## In0.57Ga0.33Si0.1Ox glass
r2SCAN+rVV10 results
remark: a learned potential made the glass
average BEC of Ga: 2.96 e
average BEC of In: 3.23 e
average BEC of O: -2.03 e
average BEC of Si: 3.26 e

## Hf0.42Ti0.24Si0.19Al0.15Ox glass
r2SCAN+rVV10 results
remark: a learned potential made the glass
average BEC of Al: 3.01 e
average BEC of Hf: 4.93 e
average BEC of O: -2.24 e
average BEC of Si: 3.66 e
average BEC of Ti: 4.49 e

## Si-Ca-O-N glass (cation ratio Si:Ca = 83:17, N/(N+O) = 0.05)
r2SCAN+rVV10 results
remark: a learned potential made the glass
average BEC of Ca: 2.34 e
average BEC of N: -1.99 e
average BEC of O: -1.68 e
average BEC of Si: 3.18 e

## Si-O-N glass (N/(N+O) = 0.05)
r2SCAN+rVV10 results
remark: a learned potential made the glass; the cells have voids
average BEC of N: -1.90 e
average BEC of O: -1.62 e
average BEC of Si: 3.19 e